DFT results

K₄ZnHgCl₈ (space group Pm, no. 6)
functional: SevenNet-l3i5 (machine-learned potential)
volume of the conventional unit cell (14 atoms): 453.1 Å³

BST50 (space group Amm2, no. 38)
functional: DFT-PBEsol
cell volume: 246.0 Å³
number of atoms in the cell: 20
volume per atom: 12.30 Å³

Hf26N35 (space group C2/m)
functional: DFT-r2SCAN
unit cell volume: 1616 Å³
number of atoms in the cell: 122

TaNi₃ (space group Fmmm, no. 69)
functional: PET-OMAD-S (machine-learned potential)
unit-cell volume (Z = 4): 190.4 Å³

InGaO3 (space group P63/mmc)
functional: DFT (LDA)
cell volume (Z = 2): 114.1 Å³

PtSeTe (space group P6̄m2, no. 187)
functional: rev-vdW-DF2
unit cell volume (6 atoms): 139.1 Å³

In₄Al₂SbAs₅ (space group P3m1, no. 156)
functional: GAM
conventional cell volume: 356.8 Å³
number of atoms in the cell: 12
volume per atom: 29.74 Å³

Ir₄Ge₃ (space group I4/mmm, no. 139)
functional: DFT-r2SCAN
unit-cell volume (Z = 2): 217.8 Å³

CaIrSn (space group P4/nmm, no. 129)
functional: r2SCAN+SOC
cell volume: 138.7 Å³
number of atoms in the cell: 6

Ti2MnCo5B2 (space group P4/mbm)
functional: DFT-PBE
cell volume (20 atoms): 212.6 Å³
volume per atom: 10.63 Å³

Mn3Co2Ge5 (space group P21/m)
functional: DFT-r2SCAN
volume of the unit cell (80 atoms): 1280 Å³

CsGa₇ (space group R3̄m, no. 166)
functional: DFT-r2SCAN
volume of the conventional unit cell (hexagonal axes, 48 atoms): 1104 Å³

In₄AlP₄Sb (space group Imm2, no. 44)
functional: GAM
volume of the conventional unit cell: 539.7 Å³
number of formula units Z: 2

Zr3TiO8 (space group Cmmm)
functional: DFT-PBEsol
cell volume: 289.7 Å³
number of formula units Z: 2
volume per atom: 12.07 Å³

V₂Pd₃ (space group I4/mmm, no. 139)
functional: DFT-r2SCAN
conventional cell volume (Z = 2): 145.6 Å³

lithium orthotantalate (space group Pmn2₁, no. 31)
functional: DFT-PBEsol
cell volume V (Z = 2): 178.1 Å³

AlZr4InC2 (space group P-6m2)
functional: HSEsol
unit cell volume: 139.2 Å³
number of formula units Z: 1
volume per atom: 17.40 Å³

Na17CaMg18IrBi17 (space group P4mm)
functional: r2SCAN+rVV10
unit cell volume: 1508 Å³
number of formula units Z: 1

HfSSe (space group P3m1, no. 156)
functional: rev-vdW-DF2
unit cell volume (3 atoms): 69.46 Å³
volume per atom: 23.15 Å³

spinel ZnCr₂Se₄
functional: DFT-PBEsol
volume of the conventional unit cell (Z = 8): 1122 Å³

C₄H₁₄Cl₄N₂Sn (space group P2₁/c, no. 14)
functional: r2SCAN+rVV10
volume of the unit cell (50 atoms): 559.5 Å³

hcp Ni (space group P63/mmc)
functional: MEAM (force field)
cell volume: 21.86 Å³
number of atoms in the cell: 2

NaAgTe (space group Cmme, no. 67)
functional: DFT-PBEsol
cell volume V: 367.1 Å³
number of atoms in the cell: 12

LiMn3N (space group Pm-3m)
functional: DFT-r2SCAN
cell volume V: 62.60 Å³
number of atoms in the cell: 5
volume per atom: 12.52 Å³

KYbBr₃ (space group Pm3̄m, no. 221)
functional: DFT-HSE06
unit cell volume (5 atoms): 179.5 Å³

Be₂CdZnSe₄ (space group Cm, no. 8)
functional: PET-OMat-S (machine-learned potential)
unit cell volume: 345.1 Å³
number of formula units Z: 2

Ta (space group Im-3m)
functional: DFT-r2SCAN
conventional cell volume: 36.20 Å³
number of atoms in the cell: 2
volume per atom: 18.10 Å³

K₂SnWO₆ (space group Fm3̄m, no. 225)
functional: DFT-PBEsol
cell volume V (40 atoms): 508.1 Å³
volume per atom: 12.70 Å³

monoclinic silver carbonate
functional: DFT-PBEsol
cell volume V: 147.7 Å³
number of formula units Z: 2

B2 ScAl (space group Pm3̄m, no. 221)
functional: DFT-r2SCAN
unit cell volume: 38.28 Å³
number of atoms in the cell: 2

SnP₂ (space group Pa3̄, no. 205)
functional: rSCAN
volume of the conventional unit cell: 252.7 Å³
number of atoms in the cell: 12

NH₄PBr₄ (space group P1̄, no. 2)
functional: r2SCAN+D4
unit-cell volume (Z = 2): 451.6 Å³